Simulation summary

1. SrCa2Se3 (space group Immm): hybrid DFT (HSE06) calculated smallest direct gap 3.63 eV, calculated band gap with SOC 2.85 eV, calculated direct band gap with SOC 3.55 eV
2. KSnAsS5 (space group Pbam, orthorhombic): r2SCAN+rVV10 bulk/shear modulus ratio 2.45, v_l 3.23 km s⁻¹, transverse acoustic velocity 1.66 km s⁻¹, average speed of sound 1.86 km s⁻¹, Debye temperature T_D 187 K, κ_ph,min 0.42 W/m-K
3. Ta3AlC2 (space group P6_3/mmc, hexagonal), dilute O_C: DFT (r2SCAN) dissolution energy at saturation 3.22 eV, change in volume on solute incorporation 0.4 Å³ per solute atom
4. LaRh2(111) covered by NbAu2(10-10): r2SCAN+rVV10 work of separation (WoS) 3.71 J/m², shortest interfacial contact distance 2.75 Å, contact potential difference (CPD) 3.36 eV
5. La2Co2Ag (space group Cmmm, orthorhombic): DFT (r2SCAN) magnetic moment 0.0 μB/atom
6. Ba3Rh4Zn2 (space group C2/m, monoclinic): DFT (r2SCAN) elastic stiffness C11 87.5 GPa, elastic stiffness C12 30.3 GPa, elastic stiffness C13 41.7 GPa, elastic stiffness C22 130 GPa, elastic stiffness C23 45.6 GPa, elastic stiffness C33 80.2 GPa
7. ordered Ba0.75Ca0.25O (space group Amm2, orthorhombic): DFT (r2SCAN) mean Bader effective charge Q_B of Ba 1.48 e, mean Bader effective charge Q_B of Ca 1.52 e, mean Bader effective charge Q_B of O -1.49 e
8. inverse spinel magnesium orthostannate (space group Imma, orthorhombic): DFT (r2SCAN) Raman shift Δν̃ of the most intense peak 656 cm^-1, percentage contribution of the strongest mode to the total integrated Raman intensity 47, scattering efficiency per unit path length and solid angle of the strongest Raman peak 70 ×10⁻⁹ per cm per sr, sum of the scattering efficiencies of all Raman lines 150 ×10⁻⁹ per cm per sr, average high-frequency dielectric constant ε_∞ 3.24
9. Cs2RbVBr6 (space group Fm-3m, cubic): hybrid DFT (HSE06) calculated smallest direct gap 2.92 eV
10. LaTiSi (space group P4/nmm, tetragonal): vdW-DF2 near-Fermi-level density of states (DOS, window half-width ≈ 0.4 eV) 1.252 states/eV per atom
11. Sr2LaFe3O9 (space group P-3m1, trigonal): r2SCAN+U K_0 172 GPa
12. HfMn2Si2 (space group I4/mmm, tetragonal): DFT (r2SCAN) mean Bader effective charge Q_B of Hf 1.67 e, mean Bader effective charge Q_B of Mn 0.13 e, mean Bader effective charge Q_B of Si -0.96 e